Calculated properties

BaEuI2Br2 (space group P2/c) by r²SCAN+rVV10 => first-neighbor distance r(Eu–Br) 3.03 Å, first-neighbor distance r(Eu–I) 3.15 Å, first-neighbor distance r(Ba–Br) 3.39 Å
Hf4MnNiP2 (space group Pm) by r²SCAN => first-neighbor distance r(Ni–P) 2.28 Å, first-neighbor distance r(Mn–P) 2.34 Å, first-neighbor distance r(Hf–Ni) 2.67 Å, first-neighbor distance r(Hf–Mn) 2.69 Å, first-neighbor distance r(Hf–P) 2.69 Å
NaSn3SbTe5 (space group R3m) by r²SCAN+rVV10 => first-neighbor distance r(Sn–Te) 3.04 Å, first-neighbor distance r(Sb–Te) 3.10 Å, first-neighbor distance r(Na–Te) 3.21 Å
Ba2CeYO6 (space group P2_1/c) by r²SCAN => first-neighbor distance r(Ce–O) 2.22 Å, first-neighbor distance r(Y–O) 2.24 Å, first-neighbor distance r(Ba–O) 2.70 Å
CaLaCrWO6 (space group Pc) by r²SCAN+U => first-neighbor distance r(Cr–O) 1.96 Å, first-neighbor distance r(W–O) 2.00 Å, first-neighbor distance r(Ca–O) 2.38 Å, first-neighbor distance r(La–O) 2.39 Å
Fe5Pt3 (space group C2/m) by r²SCAN => first-neighbor distance r(Fe–Pt) 2.63 Å
SmOBr (space group P4/nmm) by r²SCAN+rVV10 => first-neighbor distance r(Sm–O) 2.29 Å, first-neighbor distance r(Sm–Br) 3.20 Å
BaHf2CuP4 (space group Cmcm) by r²SCAN => first-neighbor distance r(Cu–P) 2.26 Å, first-neighbor distance r(Hf–P) 2.62 Å, first-neighbor distance r(Ba–P) 3.09 Å
Ra2NiNpO6 (space group Fm-3m) by r²SCAN+U => first-neighbor distance r(Np–O) 2.08 Å, first-neighbor distance r(Ni–O) 2.13 Å, first-neighbor distance r(Ra–O) 2.98 Å
La4CoGa (space group C2/c) by r²SCAN => first-neighbor distance r(La–Co) 2.66 Å, first-neighbor distance r(La–Ga) 3.15 Å
BaLaPuO6 (space group P-31c) by r²SCAN => first-neighbor distance r(Pu–O) 2.00 Å, first-neighbor distance r(La–O) 2.42 Å, first-neighbor distance r(Ba–O) 2.73 Å
Y4CoPt3 (space group Pmm2) by r²SCAN => first-neighbor distance r(Co–Pt) 2.63 Å, Pt–Pt nearest-neighbor distance 2.85 Å, first-neighbor distance r(Y–Pt) 2.90 Å
aragonite-type EuCO3 by r²SCAN => first-neighbor distance r(C–O) 1.29 Å, first-neighbor distance r(Eu–O) 2.55 Å
LaCoZr2N4 (space group Cmcm) by r²SCAN => first-neighbor distance r(Co–N) 1.93 Å, first-neighbor distance r(Zr–N) 2.14 Å, first-neighbor distance r(La–N) 2.47 Å
CaNi3ZnC (space group P6/mmm) by r²SCAN => first-neighbor distance r(Ni–C) 1.94 Å, first-neighbor distance r(Ni–Zn) 2.53 Å, first-neighbor distance r(Ca–Ni) 2.86 Å, first-neighbor distance r(Ca–Zn) 2.97 Å
PbBiSbO6 (space group P-31c) by r²SCAN => first-neighbor distance r(Sb–O) 2.00 Å, first-neighbor distance r(Pb–O) 2.17 Å, first-neighbor distance r(Bi–O) 2.39 Å
K3GaO3 (space group C2/m) by r²SCAN => first-neighbor distance r(Ga–O) 1.83 Å, first-neighbor distance r(K–O) 2.54 Å
CaIrSiN (space group P4/nmm) by r²SCAN => first-neighbor distance r(Si–N) 1.67 Å, first-neighbor distance r(Ca–N) 2.31 Å, first-neighbor distance r(Ir–Si) 2.36 Å
Sc10In3Bi3 (space group P-62m) by r²SCAN => first-neighbor distance r(Sc–In) 2.91 Å, first-neighbor distance r(Sc–Bi) 2.93 Å, Sc–Sc nearest-neighbor distance 2.98 Å
CrFeRh6 (space group P4/mmm) by r²SCAN => first-neighbor distance r(Cr–Rh) 2.67 Å, first-neighbor distance r(Fe–Rh) 2.67 Å, Rh–Rh nearest-neighbor distance 2.67 Å
CoPd4Ag (space group P4/mmm) by r²SCAN => first-neighbor distance r(Co–Pd) 2.62 Å, Ag–Ag nearest-neighbor distance 2.74 Å, Pd–Pd nearest-neighbor distance 2.74 Å
K3GdBr6 (space group C2) by r²SCAN+rVV10 => first-neighbor distance r(Gd–Br) 2.83 Å, first-neighbor distance r(K–Br) 3.22 Å
2-MnP4 (space group P-1) by r²SCAN => P–P nearest-neighbor distance 2.18 Å, first-neighbor distance r(Mn–P) 2.21 Å
KNi2In9 (space group P6/mmm) by r²SCAN => first-neighbor distance r(Ni–In) 2.52 Å, first-neighbor distance r(K–In) 3.84 Å